Computed values

| compound | symmetry | method | result | experiment |
|---|---|---|---|---|
| AsCuSe3 | #162 | DFT (r2SCAN) | calculated density 5.25 g/cc; E_coh 2.88 eV/atom; N(EF) 0.582 per eV per atom | - |
| Fe3TaO6 (iron tantalum oxide) | #1 | r²SCAN+U | calculated density 6.76 g/cc; E_compound − E_competing phases 25 meV/atom | - |
| CaCo3B2 (calcium cobalt boride) | #191 | DFT-PBE | calculated density 6.11 g/cc; E_compound − E_competing phases 20 meV/atom; E_coh 5.22 eV/atom; N(EF) 0.33 per eV per atom | - |
| CaTl3F (calcium thallium fluoride) | #129 | r²SCAN+rVV10 | calculated density 9.27 g/cc; E_compound − E_competing phases 55 meV/atom; E_coh 3.38 eV/atom; N(EF) 0.37 per eV per atom | - |
| KBaBe3P3 (potassium barium beryllium phosphide) | #129 | r²SCAN+rVV10 | calculated density 3.34 g/cc; E_coh 3.92 eV/atom | - |
| MnO12Rb2Sb4 | #12 | DFT (r2SCAN) | calculated density 4.61 g/cc; E_compound − E_competing phases 33 meV/atom; E_coh 4.27 eV/atom | - |
| lacunar spinel GaV4Se8 | F-43m | DFT-PBE | calculated density 5.61 g/cc; E_compound − E_competing phases -32 meV/atom; E_coh 4.21 eV/atom; N(EF) 0.13 per eV per atom | - |
| SrHfN2 (strontium hafnium nitride) | #194 | r²SCAN+rVV10 | calculated density 8.69 g/cc; E_coh 6.24 eV/atom | - |
| AsCdGaS | #160 | DFT (r2SCAN) | calculated density 5.02 g/cc; E_compound − E_competing phases 12 meV/atom; E_coh 3.05 eV/atom | - |
| NaNiF3 | Cmcm | r²SCAN+U | calculated density 4.18 g/cc; E_compound − E_competing phases 14 meV/atom | - |
| B7H3O9 | #146 | DFT-PBE | calculated density 0.70 g/cc; E_compound − E_competing phases 31 meV/atom; E_coh 6.00 eV/atom | - |
| Pr-Ni-In compound PrNi4In | #216 | DFT (r2SCAN) | calculated density 9.08 g/cc; E_compound − E_competing phases 31 meV/atom; N(EF) 0.58 per eV per atom | - |
| CsRbZnO2 (cesium rubidium zinc oxide) | #12 | DFT (r2SCAN) | calculated density 4.18 g/cc; E_coh 3.12 eV/atom | - |
| Nb6AlTe (niobium aluminum telluride) | #200 | DFT (r2SCAN) | calculated density 8.27 g/cc; E_compound − E_competing phases -7 meV/atom; E_coh 5.82 eV/atom; N(EF) 1.28 per eV per atom | - |
| F3N4Os | #9 | DFT (r2SCAN) | calculated density 4.04 g/cc; E_coh 4.57 eV/atom | - |
| BaFO3V | #62 | DFT (r2SCAN) | calculated density 4.19 g/cc; E_compound − E_competing phases 50 meV/atom; E_coh 5.81 eV/atom | - |
| BiRhS | P213 | r²SCAN+rVV10 | calculated density 9.79 g/cc; E_compound − E_competing phases -77 meV/atom; E_coh 4.34 eV/atom | density = 9.88 g/cm³ (pyrite-type derivative, 298 K, X-ray density) |
| Ir2B3 (iridium boride) | #166 | DFT (r2SCAN) | calculated density 13.57 g/cc; E_compound − E_competing phases 70 meV/atom; E_coh 6.70 eV/atom; N(EF) 0.11 per eV per atom | - |
| HgO3Sb | #162 | r²SCAN+rVV10 | calculated density 6.78 g/cc; E_compound − E_competing phases 25 meV/atom; E_coh 3.62 eV/atom | - |
| SbSe3Si | #148 | rev-vdW-DF2 | calculated density 4.86 g/cc; E_compound − E_competing phases -4 meV/atom | - |
| Rb2Ba2V3F12 (rubidium barium vanadium fluoride) | #148 | r²SCAN+rVV10 | calculated density 4.76 g/cc; E_compound − E_competing phases 78 meV/atom; E_coh 5.06 eV/atom | - |
| BrCu2I | #115 | r²SCAN+rVV10 | calculated density 5.67 g/cc; E_coh 3.03 eV/atom | - |
| ScMoGe (scandium molybdenum germanide) | #129 | DFT (r2SCAN) | calculated density 6.69 g/cc; E_coh 5.07 eV/atom; N(EF) 0.732 per eV per atom | - |
| Gd-Pd-Al compound GdPdAl2 | #63 | DFT-PBE | calculated density 6.78 g/cc; E_compound − E_competing phases -4 meV/atom; E_coh 4.34 eV/atom; N(EF) 0.53 per eV per atom | - |